- NpAgTlS3 [Cmcm]: r2SCAN electron density-of-states effective mass 5.2 m0, effective density of states for electrons at T = 300 K 3e+20 cm⁻³, energy difference from the first conduction band to the next with the same spin 0.00 eV, effective mass (holes) 2.3 m0, hole DOS effective mass 3.9 m0, effective density of states for holes at T = 300 K 1.9e+20 cm⁻³
- TlLiNa2Cl4 [Cmcm]: r2SCAN+rVV10 electron density-of-states effective mass 2.5 m0, effective density of states for electrons at T = 300 K 9.7e+19 cm⁻³, energy separation to the next conduction band 0.04 eV, effective mass (holes) 3.9 m0, hole DOS effective mass 6.6 m0, effective density of states for holes at T = 300 K 4.2e+20 cm⁻³
- CrMnBiO6 [P42nm]: r2SCAN+U electron density-of-states effective mass 0.60 m0, effective density of states for electrons at T = 300 K 1.2e+19 cm⁻³, energy difference from the first conduction band to the next with the same spin 0.92 eV, effective mass (holes) 3.6 m0, hole DOS effective mass 5.1 m0, effective density of states for holes at T = 300 K 2.9e+20 cm⁻³
- Np2CrK2S6 [C2/m]: r2SCAN+rVV10 electron density-of-states effective mass 5.0 m0, effective density of states for electrons at T = 300 K 2.8e+20 cm⁻³, energy difference from the first conduction band to the next with the same spin 0.10 eV, absolute energy difference between the majority- and minority-spin conduction band edges 0.81 eV, effective mass (holes) 4.6 m0, hole DOS effective mass 5.1 m0
- Cr5KSe8 [C2/m]: r2SCAN electron density-of-states effective mass 2.1 m0, effective density of states for electrons at T = 300 K 7.7e+19 cm⁻³, energy difference from the first conduction band to the next with the same spin 0.07 eV, absolute energy difference between the majority- and minority-spin conduction band edges 0.68 eV, effective mass (holes) 1.3 m0, hole DOS effective mass 1.9 m0
- V2CeRb3O8 [P-3m1]: r2SCAN+U electron density-of-states effective mass 2.0 m0, effective density of states for electrons at T = 300 K 6.9e+19 cm⁻³, energy difference from the first conduction band to the next with the same spin 0.00 eV, absolute energy difference between the majority- and minority-spin conduction band edges 0.04 eV, hole DOS effective mass 26 m0, effective density of states for holes at T = 300 K 3.4e+21 cm⁻³
- ZrFeF6 [P-1]: r2SCAN+U electron density-of-states effective mass 11 m0, effective density of states for electrons at T = 300 K 9.5e+20 cm⁻³, energy difference from the first conduction band to the next with the same spin 0.02 eV, effective mass (holes) 33 m0, hole DOS effective mass 23 m0, effective density of states for holes at T = 300 K 2.8e+21 cm⁻³
- Rb4Ce3TbS8 [R-3m]: r2SCAN+rVV10 electron density-of-states effective mass 1.1 m0, effective density of states for electrons at T = 300 K 2.7e+19 cm⁻³, energy difference from the first conduction band to the next with the same spin 0.02 eV, hole DOS effective mass 24 m0, effective density of states for holes at T = 300 K 3e+21 cm⁻³, separation of the two highest valence bands in the VBM spin channel 0.02 eV